tetrapotassium hexaniobate in Pna2_1 by optB86b-vdW -> formation energy -2.7 eV/atom
Ir2RhSe8 in P-1 by r2SCAN meta-GGA -> formation energy -0.4 eV/atom
CGe5 in P3m1 by DFT (PBEsol) -> formation energy 0.4 eV/atom
Al2InSc2 in P4/mbm by r2SCAN meta-GGA -> formation energy -0.4 eV/atom